Within PET-MAD-S 1.6 (machine-learned potential), In3AsSb2 (Imm2) is found to have a cell volume of 391.6 Å³ and a number of formula units Z of 2. Ni2V4O9 (P-3c1) was studied in HSE06, where its cell volume (Z = 2) equals 295.8 Å³. Within r2SCAN, In2TeP (Imma) is found to have a cell volume (16 atoms) of 446.6 Å³. Within PBE, indium gallium phosphide (In3GaP4) (P-43m) is found to have a cell volume of 199.6 Å³ and a number of formula units Z of 1. Within PBEsol, Ca4NiPd3Zn2 intermetallic (C2) is found to have a cell volume (20 atoms) of 402.8 Å³ and a volume per atom of 20.14 Å³. Within LDA, palladium arsenide (Pd3As) (I-4) is found to have a cell volume of 468.2 Å³ and a number of atoms in the cell of 32. scandium platinum germanide (ScPt3Ge) (P4mm) was studied in r2SCAN, where its cell volume (Z = 1) equals 90.69 Å³ and its volume per atom equals 18.14 Å³. strontium tantalum nitride (SrTaN2) (R-3m) was studied in r2SCAN, where its cell volume (hexagonal axes) equals 158.0 Å³, its number of atoms in the cell equals 12 and its volume per atom equals 13.17 Å³. Within PET-OMat-S (machine-learned potential), Ca3BN3 (P4/mmm) is found to have a cell volume of 103.8 Å³ and a number of atoms in the cell of 7. Within r²SCAN+U, francium barium chromium fluoride (FrBa2Cr2F11) (I4/mmm) is found to have a cell volume of 558.4 Å³, a number of formula units Z of 2 and a volume per atom of 17.45 Å³. Within PET-MAD-S 1.6+D3(BJ) (machine-learned potential), MgB2F8 (C2/m) is found to have a cell volume (Z = 2) of 246.4 Å³ and a volume per atom of 11.20 Å³. Within PET-OMat-S (machine-learned potential), strontium magnesium iron hydride (SrMg2FeH8) (P-3m1) is found to have a cell volume of 115.7 Å³ and a number of atoms in the cell of 12. Within r2SCAN, CaPt2AlSn (P4/nmm) is found to have a cell volume (10 atoms) of 202.7 Å³. Within HSE06, α-ScO(OH) (Pnma) is found to have a cell volume (16 atoms) of 158.2 Å³ and a volume per atom of 9.890 Å³. Within MACE-MPA-0 (machine-learned potential), KLaHfPbO6 (F-43m) is found to have a cell volume (40 atoms) of 588.2 Å³. Within MACE-MPA-0 (machine-learned potential), CoNiCu intermetallic (I4mm) is found to have a cell volume (Z = 2) of 67.85 Å³. Within r²SCAN+rVV10, La2OS2 (R-3m) is found to have a cell volume (hexagonal axes, 30 atoms) of 733.8 Å³. Within PBEsol, mercury zinc selenide (Hg2ZnSe3) (Imm2) (remark: doubtful: two programs disagree under PBEsol) is found to have a cell volume (Z = 2) of 317.6 Å³. TiAu2 intermetallic (P2/m) was studied in PET-OMat-S (machine-learned potential), where its cell volume (Z = 2) equals 105.2 Å³. LuSeH (P-6m2) was studied in r2SCAN, where its cell volume equals 46.61 Å³, its number of formula units Z equals 1 and its volume per atom equals 15.54 Å³. PbZn2O4 (R-3) was studied in r2SCAN, where its cell volume (hexagonal axes) equals 1816 Å³ and its number of formula units Z equals 18. Within r2SCAN, barium iridium oxide (Ba2IrO4) (I4/mmm) is found to have a cell volume (Z = 2) of 215.2 Å³. Within r²SCAN+rVV10, potassium nickel osmium oxide (K2NiOsO6) (Fm-3m) is found to have a cell volume of 470.0 Å³ and a number of atoms in the cell of 40. Within r²SCAN+rVV10, protactinium(V) oxybromide (C2/m) is found to have a cell volume of 575.0 Å³, a number of formula units Z of 4 and a volume per atom of 28.75 Å³.